DFT results

compound; space group; method; result
B1 InN; -; r2SCAN meta-GGA; "volume of the conventional unit cell (Z = 4) 101.4 Å³; volume per atom 12.67 Å³"
SnAu2Ag2Sb; P4mm, no. 99; DFT-LDA; volume of the conventional unit cell (Z = 1) 116.6 Å³
HfNb3; P4/mmm; HSE06 hybrid DFT; "unit cell volume 75.38 Å³; number of formula units Z 1"
TaAlBa2O6; Fm-3m, no. 225; r2SCAN meta-GGA; "cell volume V 507.2 Å³; number of atoms in the cell 40"